r2SCAN run on Hf3C2N (Immm) finished: occupation n_5d per Hf atom = 2.5, E_F-referenced center of mass of the occupied Hf 5d partial DOS = -4.25 eV, occupation n_2p per C atom = 3.4, E_F-referenced center of mass of the occupied C 2p partial DOS = -3.62 eV, occupation n_2p per N atom = 4.2, E_F-referenced center of mass of the occupied N 2p partial DOS = -5.04 eV
r2SCAN run on Na3Ti2O2(PO4)2F (Fmm2) finished: occupation n_3d per Ti atom = 2.0, occupied Ti 3d band centre relative to the VBM = -2.69 eV, occupation n_3p per P atom = 1.0, occupied P 3p band centre relative to the VBM = -5.10 eV, occupation n_2p per O atom = 5.0, occupied O 2p band centre relative to the VBM = -2.45 eV
r2SCAN run on Zn4P6N12Te (I-43m) finished: occupation n_5s per Te atom = 1.8, occupied Te 5s band centre relative to the VBM = -9.90 eV, occupation n_5p per Te atom = 5.1, occupied Te 5p band centre relative to the VBM = -0.91 eV
r2SCAN run on GdAu (Cmcm) finished: occupation n_5d per Gd atom = 2.2, E_F-referenced center of mass of the occupied Gd 5d partial DOS = -2.43 eV, occupation n_4f per Gd atom = 7.1, E_F-referenced center of mass of the occupied Gd 4f partial DOS = -5.73 eV, occupation n_5d per Au atom = 9.5, E_F-referenced center of mass of the occupied Au 5d partial DOS = -5.15 eV
r2SCAN run on Fe2As3Te (Pm) finished: occupation n_3d per Fe atom = 7.0, E_F-referenced center of mass of the occupied Fe 3d partial DOS = -1.79 eV, occupation n_4s per As atom = 1.7, E_F-referenced center of mass of the occupied As 4s partial DOS = -10.94 eV, occupation n_4p per As atom = 3.5, E_F-referenced center of mass of the occupied As 4p partial DOS = -3.38 eV
r2SCAN run on LaNiAg2 (Cmcm) finished: occupation n_4d per Ag atom = 9.8, E_F-referenced center of mass of the occupied Ag 4d partial DOS = -5.01 eV
r2SCAN+U run on KFePdO4 (P2/m) finished: occupation n_2p per O atom = 5.0, occupied O 2p band centre relative to the VBM = -3.16 eV
r2SCAN run on ThOs2Ge2 (I4/mmm) finished: occupation n_6d per Th atom = 2.7, E_F-referenced center of mass of the occupied Th 6d partial DOS = -2.98 eV, occupation n_5f per Th atom = 0.6, E_F-referenced center of mass of the occupied Th 5f partial DOS = -1.93 eV, occupation n_5d per Os atom = 7.2, E_F-referenced center of mass of the occupied Os 5d partial DOS = -2.58 eV
r2SCAN run on AgBiOS (Pcca) finished: occupation n_4d per Ag atom = 9.8, occupied Ag 4d band centre relative to the VBM = -3.69 eV, occupation n_6s per Bi atom = 1.8, occupied Bi 6s band centre relative to the VBM = -9.31 eV, occupation n_6p per Bi atom = 1.4, occupied Bi 6p band centre relative to the VBM = -4.17 eV
r2SCAN+rVV10 run on C12H14I2N2 (P21/c) finished: occupation n_2p per C atom = 2.7, occupied C 2p band centre relative to the VBM = -5.79 eV, occupation n_1s per H atom = 0.6, occupied H 1s band centre relative to the VBM = -6.29 eV, occupation n_2p per N atom = 2.4, occupied N 2p band centre relative to the VBM = -6.55 eV
r2SCAN run on Ag3InGa2 (Pmmn) finished: occupation n_4s per Ga atom = 1.3, E_F-referenced center of mass of the occupied Ga 4s partial DOS = -6.03 eV, occupation n_4p per Ga atom = 2.2, E_F-referenced center of mass of the occupied Ga 4p partial DOS = -3.76 eV
r2SCAN run on Ba2VO4Cl (Pbcm) finished: occupation n_5p per Ba atom = 6.0, occupied Ba 5p band centre relative to the VBM = -9.94 eV, occupation n_3d per V atom = 3.0, occupied V 3d band centre relative to the VBM = -2.53 eV, occupation n_2p per O atom = 5.0, occupied O 2p band centre relative to the VBM = -1.52 eV